Computed values

RbLiPa2S5 (I4/mcm) was studied in HSE, where its calculated direct band gap equals 0.83 eV.
ZnB₃As₃Se (R3m, rhombohedral) was studied in r²SCAN, where its calculated direct band gap equals 0.24 eV.